Crystal, Space group, Functional, Result
Ba₂Zn₃As₂O₂, "I4/mmm, #139", r2SCAN meta-GGA, electric field gradient Vzz at Ba -1.63 ×10²¹ V/m²; asymmetry parameter of the electric field gradient at Ba 0.00; size of the Ba NMR quadrupolar coupling CQ 9.28 MHz; highest nuclear quadrupole resonance frequency of barium 4.64 MHz; electric field gradient Vzz at As 1.80 ×10²¹ V/m²; asymmetry parameter of the electric field gradient at As 0.00
CaPt2Si2, I4/mmm, r2SCAN meta-GGA, electric field gradient Vzz at Ca -0.85 ×10²¹ V/m²; asymmetry parameter of the electric field gradient at Ca 0.00; size of the Ca NMR quadrupolar coupling CQ 0.839 MHz; highest nuclear quadrupole resonance frequency of calcium 0.180 MHz; asymmetry parameter of the electric field gradient at Si 0.00
YFeIrGe₂, "I4̄m2, #119", r2SCAN meta-GGA, electric field gradient Vzz at Y -3.16 ×10²¹ V/m²; asymmetry parameter of the electric field gradient at Y 0.69; electric field gradient Vzz at Fe -1.15 ×10²¹ V/m²; electric field gradient Vzz at Ge 6.14 ×10²¹ V/m²; asymmetry parameter of the electric field gradient at Ge 0.35
In₂PaNbO₈, "Cmmm, #65", r2SCAN meta-GGA, electric field gradient Vzz at In -6.02 ×10²¹ V/m²; asymmetry parameter of the electric field gradient at In 0.14; size of the In NMR quadrupolar coupling CQ 112 MHz; highest nuclear quadrupole resonance frequency of indium 18.7 MHz; electric field gradient Vzz at Pa 64.9 ×10²¹ V/m²; asymmetry parameter of the electric field gradient at Pa 0.43
Zn₂AsPO₇, "Cm, #8", r2SCAN meta-GGA, electric field gradient Vzz at Zn 6.72 ×10²¹ V/m²; asymmetry parameter of the electric field gradient at Zn 0.16; size of the Zn NMR quadrupolar coupling CQ 19.8 MHz; highest nuclear quadrupole resonance frequency of zinc 5.91 MHz; electric field gradient Vzz at As 15.9 ×10²¹ V/m²; asymmetry parameter of the electric field gradient at As 0.15
Ag₈BSe₆, "Pmn2₁, #31", r2SCAN meta-GGA, electric field gradient Vzz at B 0.21 ×10²¹ V/m²; asymmetry parameter of the electric field gradient at B 0.86; size of the B NMR quadrupolar coupling CQ 0.209 MHz; highest nuclear quadrupole resonance frequency of boron 0.117 MHz
CoRuIr₂O₈, "Cmmm, #65", r²SCAN+U, electric field gradient Vzz at Co -10.9 ×10²¹ V/m²; asymmetry parameter of the electric field gradient at Co 0.03; size of the Co NMR quadrupolar coupling CQ 110 MHz; highest nuclear quadrupole resonance frequency of cobalt 23.7 MHz; electric field gradient Vzz at Ru 11.1 ×10²¹ V/m²
ScTiCo2, P4/mmm, r2SCAN meta-GGA, electric field gradient Vzz at Sc 1.09 ×10²¹ V/m²; asymmetry parameter of the electric field gradient at Sc 0.00; size of the Sc NMR quadrupolar coupling CQ 5.81 MHz; highest nuclear quadrupole resonance frequency of scandium 1.25 MHz; electric field gradient Vzz at Ti -0.74 ×10²¹ V/m²; asymmetry parameter of the electric field gradient at Ti 0.00
YTa2CrC4, Cmcm, r2SCAN meta-GGA, electric field gradient Vzz at Cr 3.67 ×10²¹ V/m²; asymmetry parameter of the electric field gradient at Cr 0.58; size of the Cr NMR quadrupolar coupling CQ 13.3 MHz; highest nuclear quadrupole resonance frequency of chromium 7.03 MHz
La₃Ni₃Al, "Cmcm, #63", r2SCAN meta-GGA, electric field gradient Vzz at Al 1.92 ×10²¹ V/m²; asymmetry parameter of the electric field gradient at Al 0.59; size of the Al NMR quadrupolar coupling CQ 6.81 MHz; highest nuclear quadrupole resonance frequency of aluminum 1.93 MHz
Ca₂Cu₄SnSb₃, "P4̄m2, #115", r2SCAN meta-GGA, electric field gradient Vzz at Ca 0.96 ×10²¹ V/m²; asymmetry parameter of the electric field gradient at Ca 0.27; size of the Ca NMR quadrupolar coupling CQ 0.947 MHz; highest nuclear quadrupole resonance frequency of calcium 0.201 MHz; electric field gradient Vzz at Sn -21.6 ×10²¹ V/m²; asymmetry parameter of the electric field gradient at Sn 0.00
CaCo2Ga5, Immm, r2SCAN meta-GGA, electric field gradient Vzz at Ca 2.12 ×10²¹ V/m²; asymmetry parameter of the electric field gradient at Ca 0.33; size of the Ca NMR quadrupolar coupling CQ 2.09 MHz; highest nuclear quadrupole resonance frequency of calcium 0.443 MHz; electric field gradient Vzz at Co 0.80 ×10²¹ V/m²; asymmetry parameter of the electric field gradient at Co 0.68